cadmium selenide (10-10) in P63mc, top layer CdSe, then Cd2Se2, from the bulk band edges / HSE06 hybrid DFT / surface EA: 4.8 eV [experimental value: CdSe (wurtzite, P63mc): surface electron affinity = 4.95 eV (300 K)]